Compound & Space group & Functional & Remark & Result \\
\hline
MnTaO4 & P-1 & HSE06 hybrid DFT & - & volume of the unit cell (Z = 2) 132.2 Å³ \\
ZrPtS3Te & P3m1 & rev-vdW-DF2 & doubtful: it relaxed to a cell whose proportions differ from the given one's by over 8% & volume of the unit cell 135.7 Å³; number of atoms in the cell 6 \\
ScGa3N4 & Pm-3m & r2SCAN meta-GGA & - & volume of the unit cell 79.92 Å³; number of atoms in the cell 8 \\
TaNiP & P6_3/mmc & DFT-LDA & - & volume of the unit cell 77.00 Å³; number of formula units Z 2; volume per atom 12.83 Å³ \\